DFT results

[hybrid DFT (HSE06)] BaPd2Sn in R-3m: lowest zone-centre optic mode frequency (negative when imaginary) = 51.81 cm⁻¹
[DFT (r2SCAN)] crystalline VWN2 deposited on a-Al2O3 (remark: a learned potential made the glass): separated-electrode WF = 3.566 eV, unrelaxed work of separation = 1.759 J/m2
[DFT (r2SCAN)] Zn6S5Se in R3m: atomic volume = 20.1 Å³/atom
[r2SCAN+D3(BJ)] C12H10Cl2HgN2O4 in P-1, under an applied pressure of 1 GPa: me* = 4.41 m₀
[DFT (r2SCAN)] defect pyrochlore NaSbO3: me* = 0.31 m₀
[DFT (r2SCAN)] CsCl-type CoSi in Pm-3m, (1 1 1)-oriented surface, a half-occupied layer of Co termination above Si: work function = 4.59 eV; vs measured: CoSi (P213): work function = 4.87 eV (polycrystal)
[r2SCAN+U] NiWO4 in P21/c: electron effective mass me* along the c direction = 0.34 m₀, electron effective mass along b = 0.59 m₀, electron effective mass perpendicular to the bc plane = 20 m₀
[DFT (r2SCAN)] CaYNi in C2/m: smallest nickel–nickel separation d_min = 2.48 Å, nearest-neighbour bond length d(Y–Ni) = 2.76 Å, nearest-neighbour bond length d(Ca–Ni) = 2.97 Å
[DFT (PBEsol)] HfIn2 in P4/mmm: θD from the mean sound velocity = 199.7 K
[r2SCAN+U] Ba4CeMn3O12 in R-3m, temperature: 300 K: frequency ω at which the normalized cumulative κL reaches 50% = 65 cm⁻¹, frequency ω at which the normalized cumulative κL reaches 90% = 273 cm⁻¹
[DFT (r2SCAN)] Sc2Mo4Si5 in Ibam: absorption cross section per unit volume of a small sphere in water from 400 to 700 nm = 10 μm²/μm³, absorption cross section per unit volume of a small sphere in water from 700 to 1350 nm = 4.0 μm²/μm³
[DFT (r2SCAN)] La3FeAg in C2/m: bulk modulus B = 34 GPa